Crystal  Symmetry  Method  Remark  Result
monoclinic PdBa8O2  C2/m  r²SCAN+rVV10  -  C11 15.4 GPa; C12 9.9 GPa; C13 5.7 GPa; C22 12.7 GPa; C23 6.6 GPa; C33 20.2 GPa
monoclinic InRh4Sb3  Pm  r²SCAN  -  C11 243 GPa; C12 123 GPa; C13 115 GPa; C22 205 GPa; C23 98.3 GPa; C33 168 GPa
monoclinic Ga2MgSr2  C2/m  r²SCAN  -  C44 24.6 GPa; C55 16.7 GPa; C66 26.8 GPa; C15 -7.7 GPa; C25 6.3 GPa; C35 -5.7 GPa
orthorhombic InNaK2P2  Ibam  r²SCAN+rVV10  -  C11 50.3 GPa; C12 18.3 GPa; C13 11.7 GPa; C22 48.1 GPa; C23 19.4 GPa; C33 56.4 GPa
monoclinic ZrAs2O7  C2/c  r²SCAN  -  C46 20.2 GPa
triclinic C21H13CdNO4  P-1  r²SCAN+rVV10  -  C11 25.8 GPa; C12 14.0 GPa; C13 20.7 GPa; C22 31.1 GPa; C23 24.1 GPa; C33 52.3 GPa
triclinic C12H26N8O10Pt  P-1  r²SCAN+rVV10  -  C24 -0.2 GPa; C25 -1.2 GPa; C26 -4.2 GPa; C34 3.3 GPa; C35 1.8 GPa; C36 -0.1 GPa
tetragonal In2Rh3Zr  P4/mmm  r²SCAN  elastically unstable  C11 198 GPa; C12 202 GPa; C13 116 GPa; C33 277 GPa; C44 68.5 GPa; C66 87.1 GPa
triclinic C6H26As2Mn3N8S6  P-1  r²SCAN+rVV10  -  C44 13.4 GPa; C55 12.3 GPa; C66 9.8 GPa; C14 -2.8 GPa; C15 -6.0 GPa; C16 3.3 GPa
triclinic CrIn2MnO6  P1  r²SCAN+U  -  C24 17.1 GPa; C25 -9.3 GPa; C26 0.1 GPa; C34 13.8 GPa; C35 -5.7 GPa; C36 0.8 GPa
monoclinic Y2OS2  P21/c  r²SCAN  -  C44 51.2 GPa; C55 40.1 GPa; C66 58.4 GPa; C15 -12.5 GPa; C25 -2.0 GPa; C35 -6.7 GPa
orthorhombic K3YB2O6  Pnnm  r²SCAN  -  C11 75.1 GPa; C12 58.3 GPa; C13 37.7 GPa; C22 191 GPa; C23 66.7 GPa; C33 191 GPa
CsCaVO4  P21/m  r²SCAN  elastically unstable  C46 -2.5 GPa
orthorhombic AuAg3Ca4  Pmm2  r²SCAN  -  C44 23.5 GPa; C55 16.2 GPa; C66 23.2 GPa
monoclinic Pd2Mg8Si  C2/m  r²SCAN  -  C44 43.6 GPa; C55 17.2 GPa; C66 30.0 GPa; C15 -8.5 GPa; C25 1.8 GPa; C35 1.2 GPa
monoclinic NpNaN2  C2/m  r²SCAN  -  C11 262 GPa; C12 92.3 GPa; C13 28.9 GPa; C22 167 GPa; C23 26.4 GPa; C33 102 GPa
Zr3RhPt2Zn2Al  Amm2  r²SCAN  -  C44 49.0 GPa; C55 69.4 GPa; C66 72.9 GPa
NdAsO4  P21/c  r²SCAN  -  C44 50.3 GPa; C55 44.0 GPa; C66 43.1 GPa; C15 6.3 GPa; C25 -10.9 GPa; C35 -9.1 GPa
orthorhombic TiMnZnS4  Imma  r²SCAN  -  C44 42.7 GPa; C55 43.3 GPa; C66 18.9 GPa
tetragonal CuPdTiZr  P4mm  r²SCAN  -  C11 193 GPa; C12 112 GPa; C13 115 GPa; C33 193 GPa; C44 81.9 GPa; C66 71.2 GPa
orthorhombic In3Pd2Ba  Cmcm  r²SCAN  -  C44 33.9 GPa; C55 27.3 GPa; C66 20.5 GPa
tetragonal BiAg5F8  I-4  r²SCAN  -  C16 -2.9 GPa
triclinic TiPN3  P-1  r²SCAN  -  C44 139 GPa; C55 130 GPa; C66 125 GPa; C14 16.8 GPa; C15 0.6 GPa; C16 -1.3 GPa
orthorhombic MnBiBa2S5  Cmc21  r²SCAN+rVV10  -  C44 10.9 GPa; C55 37.2 GPa; C66 26.7 GPa
Fe2Pd6Zn  Fmmm  r²SCAN  -  C44 87.0 GPa; C55 51.9 GPa; C66 86.6 GPa
triclinic Mn8WSc3  P1  r²SCAN  -  C24 -4.5 GPa; C25 -2.8 GPa; C26 -3.0 GPa; C34 2.5 GPa; C35 3.8 GPa; C36 2.1 GPa
cubic SnSrBa  F-43m  r²SCAN  -  C11 48.9 GPa; C12 11.4 GPa; C44 10.5 GPa
monoclinic Ta2O9Te2  P21/c  r²SCAN  -  C44 46.0 GPa; C55 47.2 GPa; C66 28.5 GPa; C15 -9.5 GPa; C25 -9.0 GPa; C35 -6.0 GPa
In3AsSe6  P-1  r²SCAN+rVV10  -  C11 62.5 GPa; C12 8.6 GPa; C13 22.9 GPa; C22 59.0 GPa; C23 23.4 GPa; C33 37.8 GPa
orthorhombic In2Pd2Ti  Pmmn  r²SCAN  -  C44 40.8 GPa; C55 40.4 GPa; C66 25.1 GPa
Pr2SiO4Te  P21/c  r²SCAN  -  C46 0.5 GPa
triclinic C15H30O4  P1  r²SCAN+rVV10  -  C44 9.9 GPa; C55 9.7 GPa; C66 5.2 GPa; C14 2.4 GPa; C15 -1.2 GPa; C16 1.4 GPa